{"formula": "ordered ZnS0.5Se0.5", "sg": "Pmm2", "xc": "r2SCAN", "lowest ω_opt(Γ) (< 0 if imaginary) [cm⁻¹]": 51.36, "orientation-averaged phonon thermal conductivity at 300 K [W/m-K]": 14.68, "mean κ_lat of the monoisotopic crystal at T = 300 K [W/m-K]": 15.28}
{"formula": "Zr2HfSiC4", "sg": "P3m1", "case": "-1.5% biaxial strain in the (11-20) plane", "xc": "DD-r²SCANH", "calculated bandgap energy [eV]": 1.32}
{"formula": "LaN3O9", "sg": "P21/c", "xc": "r²SCAN with spin–orbit coupling", "VB spin splitting [meV]": 0.00, "linear-in-k valence-band spin-splitting parameter [eV Å]": 0.00, "SOC-induced conduction-band spin splitting [meV]": 0.00, "CB spin-splitting coefficient α [eV Å]": 0.00}
{"formula": "Mg4KSb3", "sg": "R-3m", "case": "+2% biaxial strain in the (0001) plane", "xc": "evGW0@r²SCAN", "calculated bandgap energy [eV]": 1.43}